r²SCAN+DMFT at 600 K with no U on the anions, paramagnetic, from the conductivity under 0.5 eV run on TlNi2SbO6 [R3] (remark: as a metal, which may be false) finished: DMFT plasma energy from the partial conductivity sum rule with a cutoff of 0.5 eV = 0.72 eV